Formula & Symmetry & Method & Remark & Result \\
\hline
trigonal Sr$_{2}$AgAs$_{2}$H & No. 156 & r²SCAN & - & unit cell volume (6 atoms) 143.0 Å³ \\
pyrite-type platinum pernitride & - & PET-MAD-S 1.6 (machine-learned potential) & - & unit cell volume (12 atoms) 112.4 Å³; volume per atom 9.364 Å³ \\
tetragonal BaRuAs & No. 129 & r²SCAN & - & unit cell volume 174.9 Å³; number of atoms in the cell 6 \\
SrCa5Se6 & C2/m & optB86b-vdW & - & unit cell volume (Z = 2) 634.9 Å³; volume per atom 26.46 Å³ \\
tetragonal Mg$_{4}$AuTl & No. 97 & r²SCAN & - & unit cell volume (12 atoms) 265.9 Å³ \\
β-bismuth monoiodide & - & PET-OMat-S+D3(BJ) (machine-learned potential) & - & unit cell volume 629.5 Å³; number of formula units Z 8 \\
InGa3As3Sb & Cm & PET-OMAD-S (machine-learned potential) & - & unit cell volume 408.1 Å³; number of formula units Z 2 \\
orthorhombic TaFe$_{2}$B & No. 63 & GGA-PBEsol & - & unit cell volume (16 atoms) 170.8 Å³ \\
tetragonal NbFe$_{2}$P$_{2}$ & No. 139 & GGA-PBEsol & - & unit cell volume (10 atoms) 119.0 Å³; volume per atom 11.90 Å³ \\
tetragonal CaNi$_{2}$Sn$_{2}$O$_{7}$ & No. 139 & rigid-ion Morse (force field) & not the ground state & unit cell volume 283.6 Å³; number of atoms in the cell 24; volume per atom 11.82 Å³ \\
triclinic CoRh$_{3}$As$_{4}$P$_{4}$ & No. 1 & HSE & - & unit cell volume (12 atoms) 184.8 Å³ \\
CsScI3 & P63/mmc & r2SCAN+rVV10 & - & unit cell volume 393.4 Å³; number of atoms in the cell 10 \\
hexagonal Ni$_{6}$Ir & No. 176 & r²SCAN & - & unit cell volume 156.5 Å³; number of formula units Z 2 \\
tetragonal NbRhCo$_{2}$ & No. 123 & MACE-MPA-0 (machine-learned potential) & - & unit cell volume (4 atoms) 52.59 Å³ \\
ZrNiAl-type LaPdSn & - & r²SCAN & - & unit cell volume (Z = 3) 216.4 Å³ \\
tetragonal B$_{4}$C$_{2}$SeS & No. 82 & HSE & - & unit cell volume 147.3 Å³; number of formula units Z 2; volume per atom 9.204 Å³ \\